Computed values

cubic La4IrIn intermetallic (space group F-43m, cubic) by DFT-r2SCAN → shear modulus 17.7 GPa, Young's modulus 47.7 GPa, Poisson ratio 0.35, density 7.79 g/cm³, hydrostatic bulk modulus 52.8 GPa, universal anisotropy index 0.08
amorphous Si19Ge14S36Se31 by r2SCAN with HSE06's shift (remark: a learned potential made the glass) → refractive index at 1550 nm 2.059